First-principles data

Li2SO4·H2O [P2_1] / r²SCAN / per-atom electron population of the occupied H(1s) states: 0.4 / mean energy of the filled hydrogen 1s states measured from the valence band edge: -6.57 eV / per-atom electron population of the occupied S(3p) states: 1.2 / mean energy of the filled sulfur 3p states measured from the valence band edge: -5.82 eV / per-atom electron population of the occupied O(2p) states: 5.0 / mean energy of the filled oxygen 2p states measured from the valence band edge: -2.66 eV
talc (Mg3Si4O12H2) [P-1] / r2SCAN+rVV10 / hull distance: 0.0 meV per atom / cohesive energy: 5.87 eV/atom / density: 2.84 g/cm^3 [experiment: density 2.8 g/cm³ (talc, specific gravity)]